Computed values

At the r2SCAN+U level, Ba<sub>2</sub>FeNbO<sub>6</sub> [P-3m1, no. 164] shows a C<sub>11</sub> of 250 GPa, a C<sub>12</sub> of 90.4 GPa, a C<sub>13</sub> of 83.0 GPa, a C<sub>33</sub> of 280 GPa, a C<sub>44</sub> of 61.0 GPa and a C<sub>14</sub> of -4.5 GPa.
According to DFT-r2SCAN, NaAgV<sub>2</sub>O<sub>4</sub>F<sub>4</sub> [P2/c, no. 13] has an enthalpy of formation of -2.55 eV/atom.